Formula; Space group; Case; Functional; Remark; Result
Ba3Ag3Cd2; Cmcm, orthorhombic; -; DFT (r2SCAN); -; "shear modulus of elasticity 8 GPa; elastic modulus 23 GPa"
hexagonal ZnTiO3; -; nitrogen dopant on an oxygen site (N_O); r2SCAN with HSE06 band edges; further charges may be stable; "zero-phonon line for electron capture in charge state 0 2.95 eV; relaxation energy for electron capture in charge state 0 1.02 eV; average phonon energy for electron capture in charge state 0 62 meV; lower bound on the electron–phonon coupling strength (Huang–Rhys S) for electron capture at defect charge 0 16.6; classical barrier for nonradiative electron capture in the 0 charge state 0.91 eV; photoluminescence peak energy for radiative recombination of a conduction-band electron with the defect in charge state 0 1.93 eV"